Crystal  Symmetry  Functional  Remark  Result
Gd$_2$SnO$_2$Br$_4$  P$\bar{3}$m1  r2SCAN+rVV10  -  total spin moment 0.00 μB per formula unit
TiTe5  Cmcm  r2SCAN+D4  -  total spin moment 0.00 μB/formula unit
SrMn$_2$AlAsO$_3$  I4mm  DFT (r2SCAN)  -  total spin moment per formula unit 0.00 μB
tetragonal strontium chromite  P4/mmm  r2SCAN+U  -  total spin moment per formula unit 0.00 μB
IrNb9Se20  P-1  r2SCAN+rVV10  -  net moment 0.00 μB/formula unit
LaSeI  R$\bar{3}$m  HSE06+D3  -  total spin moment per formula unit 0.00 μB
Mn$_4$Rh$_4$BiSb$_3$  P$\bar{4}$3m  DFT (PBEsol)  another spin order may be lower  net moment per formula unit 13.11 μB
Gd$_2$MgGe$_2$  P4/mbm  DFT (r2SCAN)  -  magnetic moment per formula unit 0.00 μB
Cs$_2$MnCl$_4$Br$_2$  I4/mmm  MN15-L  other calculations of this phase find no net moment  total spin moment 3.00 μB per formula unit
Mn2Rh3Sb  P-3m1  DFT (PBEsol)  -  magnetic moment 9.30 μB per formula unit
tetradymite (Bi2Te2S)  R-3m  r2SCAN+D4  -  net magnetic moment 0.00 μB per formula unit
Cr$_5$Fe  Cmmm  DFT-LDA  -  total magnetic moment per formula unit 2.09 μB
Cs$_4$In$_4$Si$_4$O$_{15}$  P1  r2SCANh  -  total spin moment 0.00 μB/formula unit
Mn$_{20}$Ni$_3$C$_6$  R3m  DFT (PBE)  another spin order may be lower  magnetic moment per formula unit 8.29 μB
Tl$_2$HgTiSe$_4$  P2/m  r2SCAN+rVV10  -  net moment per formula unit 0.00 μB
NbCo$_2$Sb  Fm$\bar{3}$m  DFT (PBEsol)  other calculations of this phase find no net moment  magnetic moment 0.56 μB per formula unit
Ra$_2$CuPoO$_6$  I4/mmm  DFT (r2SCAN)  -  magnetic moment 0.00 μB per formula unit
Mn$_3$ZnO$_4$  P$\bar{4}$3m  r2SCAN+rVV10  not the ground state  net magnetic moment 15.00 μB per formula unit
Ca2BeSi2O7  P-421m  DFT (r2SCAN)  -  magnetic moment 0.00 μB per formula unit
FeAuNi  I4mm  LDA (VWN)  another spin order may be lower  magnetic moment per formula unit 3.29 μB
VMn$_7$C$_2$  P4/mmm  vdW-DF-C09  doubtful  net magnetic moment 0.01 μB per formula unit
MnCoAl$_2$  I4/mmm  DFT (r2SCAN)  the magnetic order is undecided  magnetic moment 0.00 μB/formula unit
NaFeS$_2$  P4$_1$2$_1$2  DFT (PBEsol)  -  magnetic moment 0.00 μB per formula unit
Mn$_3$PdC  Pm$\bar{3}$m  HISS  not the ground state  net magnetic moment 12.72 μB/formula unit
Pd$_2$Ni$_{13}$  P$\bar{1}$  DFT (r2SCAN)  -  magnetic moment per formula unit 10.60 μB
Nb2Ru6B  Fm-3m  DFT (r2SCAN)  -  total magnetic moment 0.00 μB per formula unit
ScSb$_3$Te$_6$  Pm  r2SCAN+rVV10  -  total spin moment 0.00 μB/formula unit
LiPaBr$_5$  C2/c  r2SCAN+rVV10  -  net magnetic moment 0.00 μB/formula unit
Sr$_3$Ti$_2$Ta$_2$O$_{12}$  R32  DFT (r2SCAN)  -  total magnetic moment 0.00 μB/formula unit
Ba$_6$Mg$_{23}$In  Fm$\bar{3}$m  DFT (r2SCAN)  -  total spin moment 1.59 μB per formula unit
Sc$_5$GeS$_5$  C2/m  DFT (r2SCAN)  -  magnetic moment 0.00 μB per formula unit
Sr$_2$ScNbO$_6$  P2$_1$/c  r2SCAN+rVV10  -  magnetic moment 0.00 μB per formula unit